We ran r²SCAN+U on Fe<sub>2</sub>MgO<sub>6</sub>Ti (space group R3) and found that its density is 4.56 g/cm³ and its energy relative to the most stable decomposition products is 26 meV per atom.
We ran DFT (r2SCAN) on K2V3O8 (space group P1) and found that its density is 2.87 g/cm³ and its cohesive energy is 5.49 eV per atom.
We ran DFT (r2SCAN) on BaMg2Au4 (space group I4/mmm) and found that its density is 10.69 g/cm³, its energy relative to the most stable decomposition products is 64 meV per atom, its cohesive energy is 3.37 eV per atom and its density of states at the Fermi energy is 0.30 per eV per atom.
We ran DFT (r2SCAN) on elpasolite AlF<sub>6</sub>K<sub>2</sub>Li and found that its density is 3.15 g/cm³, its energy relative to the most stable decomposition products is -42 meV per atom and its cohesive energy is 4.71 eV per atom. Measurements on AlF6K2Li (high-temperature form, P3m1) find a density of 2.998 g/cm³ (single crystal, X-ray density, X-ray diffraction).
When KN<sub>6</sub>Rb (space group P4/nbm) is calculated with DFT (r2SCAN), the density is 2.48 g/cm³, the energy relative to the most stable decomposition products is 1 meV per atom and the cohesive energy is 3.98 eV per atom.
We ran DFT (r2SCAN) on Eu<sub>2</sub>F<sub>7</sub>La (space group Imm2) and found that its density is 6.50 g/cm³, its energy relative to the most stable decomposition products is 33 meV per atom and its cohesive energy is 5.67 eV per atom.
When AuCsHg<sub>3</sub>Yb (space group P3m1) is calculated with DFT-PBEsol, the density is 10.15 g/cm³ and the density of states at the Fermi energy is 0.77 per eV per atom.
We ran r²SCAN+rVV10 on NaInO2 (space group R-3m) and found that its density is 5.77 g/cm³, its energy relative to the most stable decomposition products is -181 meV per atom and its cohesive energy is 4.30 eV per atom.
We ran DFT (r2SCAN) on C<sub>2</sub>GdW (space group Pnma) and found that its density is 11.42 g/cm³, its cohesive energy is 7.13 eV per atom and its density of states at the Fermi energy is 0.30 per eV per atom.
When Ba<sub>2</sub>(OH)<sub>4</sub>·3H<sub>2</sub>O (space group Pm) is calculated with r²SCAN+rVV10, the density is 3.51 g/cm³, the energy relative to the most stable decomposition products is 41 meV per atom and the cohesive energy is 4.04 eV per atom.
When MoO<sub>5</sub>V (space group P4/n) is calculated with r²SCAN+U, the density is 4.10 g/cm³ and the energy relative to the most stable decomposition products is -27 meV per atom.
We ran r²SCAN+U on Cr<sub>2</sub>O<sub>5</sub>V (space group P-1) and found that its density is 4.87 g/cm³ and its energy relative to the most stable decomposition products is 9 meV per atom.
When Sn<sub>3</sub>Sr (space group R3m) is calculated with DFT (r2SCAN), the density is 6.26 g/cm³, the cohesive energy is 3.29 eV per atom and the density of states at the Fermi energy is 0.16 per eV per atom.
When Y12Co5Cu2 (space group Imm2) is calculated with DFT (r2SCAN), the density is 5.46 g/cm³, the energy relative to the most stable decomposition products is 67 meV per atom, the cohesive energy is 4.30 eV per atom and the density of states at the Fermi energy is 0.79 per eV per atom.
We ran DFT (r2SCAN) on HLiPd (space group I4<sub>1</sub>22) and found that its density is 5.94 g/cm³, its energy relative to the most stable decomposition products is 22 meV per atom and its density of states at the Fermi energy is 0.12 per eV per atom.
We ran DFT (r2SCAN) on BCuS<sub>2</sub> (space group Pna2<sub>1</sub>) and found that its density is 4.07 g/cm³ and its cohesive energy is 4.44 eV per atom.
When BaS<sub>3</sub>Ti (space group Cmc2<sub>1</sub>) is calculated with DFT (r2SCAN), the density is 4.01 g/cm³, the energy relative to the most stable decomposition products is 12 meV per atom and the cohesive energy is 5.06 eV per atom.
We ran r²SCAN+U on CaFe<sub>2</sub>MnO<sub>6</sub> (space group Amm2) and found that its density is 4.00 g/cm³.
When As<sub>4</sub>Cs<sub>2</sub>Mn<sub>7</sub>Te<sub>2</sub> (space group Pmm2) is calculated with r²SCAN+rVV10, the density is 5.18 g/cm³ and the cohesive energy is 3.51 eV per atom.
When InTiNbN4 (space group Ima2) is calculated with DFT (r2SCAN), the density is 6.00 g/cm³ and the cohesive energy is 5.50 eV per atom.
When ClNTh (space group P4/nmm) is calculated with r²SCAN+D4, the density is 8.06 g/cm³ and the energy relative to the most stable decomposition products is -323 meV per atom.
When BaGeHIn (space group R-3m) is calculated with r²SCAN+rVV10, the density is 5.33 g/cm³, the energy relative to the most stable decomposition products is 89 meV per atom, the cohesive energy is 3.32 eV per atom and the density of states at the Fermi energy is 0.05 per eV per atom.
When BiPdZr (space group F-43m) is calculated with r²SCAN+rVV10, the density is 9.92 g/cm³, the energy relative to the most stable decomposition products is 140 meV per atom, the cohesive energy is 4.81 eV per atom and the density of states at the Fermi energy is 0.69 per eV per atom.
We ran r²SCAN+rVV10 on CdRbSb (space group P4/nmm) and found that its density is 5.28 g/cm³, its energy relative to the most stable decomposition products is -102 meV per atom and its cohesive energy is 2.16 eV per atom.